formula, symmetry, case, theory, remark, result
Ga2V4O9, C2/c, -, r²SCAN+U, -, mean atoms-in-molecules (AIM) charge on Ga 1.99 e; mean atoms-in-molecules (AIM) charge on V 1.95 e; mean atoms-in-molecules (AIM) charge on O -1.31 e
Zn2TiO4, P4322, Al on Ti's site, r²SCAN with HSE06 band edges, -, donor ionization energy (+/0) 3.77 eV; acceptor ionization energy (0/-) 1.02 eV; E_CBM - E(0/-) 3.14 eV
La6Pd2N, P21/c, -, r²SCAN, -, La-5d N(EF) per eV per La atom 1.00; La-4f N(EF) per eV per La atom 0.089; Pd-4d N(EF) per eV per Pd atom 0.14; N-2p N(EF) per eV per N atom 0.094
ScIn3/GaN(000-1), -, -, r²SCAN, -, interface energy E_int 0.33 J/m²
LiPaO3, Pnma, -, r²SCAN + spin-orbit coupling, -, SOC-induced valence-band spin splitting 0.00 meV; α (VB spin splitting) 0.00 eV Å; conduction-electron spin splitting 0.00 meV; conduction-band spin-splitting coefficient α 0.00 eV Å
ZrIrCu(100) surface, Cmcm, 8.4 Å thick, HSE, -, calculated energy band gap 0.0 eV
LaAuO, P4/nmm, -, SevenNet-0 (machine-learned potential), -, frequency of the lowest Γ-point optical mode (negative values denote imaginary frequencies) 35.65 cm^-1
Ni2SnBi, Pmmn, -, r²SCAN, "metallic, and in good metals electrons carry most of the heat", bulk-to-shear modulus ratio 2.21; longitudinal sound velocity 4.20 km s⁻¹; speed of sound (transverse waves) 2.23 km s⁻¹; average elastic wave velocity vm 2.49 km s⁻¹; Debye temperature (ΘD) 283 K; minimum phonon thermal conductivity 0.70 W/mK
amorphous Dy0.9Al0.1O1.5 on GaN, -, -, r²SCAN with hybrid band edges, a learned potential made the glass; 4f levels left out, valence band offset ΔEv (positive if lower in Dy0.9Al0.1O1.5) 1.10 eV
AlB2-type ScB2, P6/mmm, "neutral scandium vacancy (V_Sc), scandium-rich environment", r²SCAN, -, ΔEf 5.2 eV
Pb3IrO7, Cmcm, -, r²SCAN, -, hull distance 24 meV/atom; atomisation energy per atom 4.27 eV atom⁻¹; theoretical density 10.33 g/cm^3; formation enthalpy with spin-orbit coupling -0.972 eV atom⁻¹
chalcopyrite-type ZnSnP2, -, uniaxial [001] strain of +0.8%, GGA-PBEsol, without LO-TO splitting, highest optical phonon frequency at Γ 349 cm^-1
Fe8Co2GaSn, I4/mmm, -, GGA-PBEsol, -, E_f 0.0 eV atom⁻¹
BaRa2Al3Si3H3, R3, -, rMS-RPBEl, -, mean atomic volume 22 Å3/atom
NaTlMnBr6, P312, -, r²SCAN+U+rVV10, -, VB1–VB2 splitting in the spin channel of the VBM 0.07 eV
ordered SrAuP0.5As0.5, P-6m2, "neutral gold antisite on the arsenic site (Au_As), 24-atom cell, μi = μi(pure element)", HSE, doubtful: it includes the strain energy of another functional's geometry, ΔEf 1.4 eV